Simulation summary

1. Hf2N2S (Immm), S on N's site, in the growth that favours it most: r²SCAN with HSE06 band edges defect formation energy E^f for a mid-gap Fermi level 0.93 eV
2. BBiS4Sn (P2_1, monoclinic), Bi-site Pb, in the growth that favours it most: r²SCAN+rVV10 with HSE06 band edges defect formation energy E^f for a mid-gap Fermi level 0.21 eV
3. Zr5Ti7O24 (Pc), interstitial H, in the growth that favours it most: r²SCAN with HSE06 band edges (remark: further charges may be stable) defect formation energy E^f for a mid-gap Fermi level 0.31 eV
4. Cd2HgS3 (Cmc2_1, orthorhombic), Cd-site In, in the growth that favours it most: r²SCAN+rVV10 with HSE06 band edges defect formation energy E^f for a mid-gap Fermi level -0.32 eV
5. Ag5S6Sr2Y (C2/m, monoclinic), S vacancy, site 4i at 0.16 0 0.11, in the growth that favours it most: r²SCAN with HSE06 band edges defect formation energy E^f for a mid-gap Fermi level 1.50 eV
6. CuZnGaSe3 (Cm), N on Se's site, site 2a at 0.16 0 0.42, in the growth that favours it most: r²SCAN with HSE06 band edges defect formation energy E^f for a mid-gap Fermi level 1.89 eV
7. CaIn2O4 (Fd-3m), interstitial H, in the growth that favours it most: r²SCAN with HSE06 band edges defect formation energy E^f for a mid-gap Fermi level 0.33 eV
8. GaIn3P4 (P-43m, cubic), Ga vacancy, in the growth that favours it most: r²SCAN with HSE06 band edges defect formation energy E^f for a mid-gap Fermi level 2.59 eV